compound	symmetry	method	energy above hull (E_hull) [meV per atom]	E_coh [eV atom⁻¹]	Fermi-level density of states [per eV per atom]	bare electronic specific heat coefficient γ [mJ/(mol K²)]	mass per unit volume [g/cm³]
YCo	R-3m, No. 166	r2SCAN+rVV10	0.0	4.76	0.58	2.72	5.44